Calculated properties

Formula, Space group, Functional, Remark, Magnetization M [μB per atom]
monoclinic Ni4La7SrSe8S8, "Cm, no. 8", PBEsol, -, 0.00
Cd3ZnSe4, I-42m, r2SCAN+rVV10, -, 0.00
PbO-type iron selenide, -, BLYP, it relaxed far from the starting structure; in its own antiferromagnetic order, 0.00
tetragonal Ga3Rh2Mn, "P4/mmm, no. 123", r2SCAN, -, 0.00
triclinic Nb2Co3O8, "P-1, no. 2", vdW-DF-cx, -, 0.69
tetragonal CrRb2F5, "P4/mmm, no. 123", HSE03, -, 0.00
trigonal GaPdCsF6, "P312, no. 149", r2SCAN, -, 0.00
tetragonal Bi2HgLa, "P4/mmm, no. 123", r2SCAN+rVV10, -, 0.00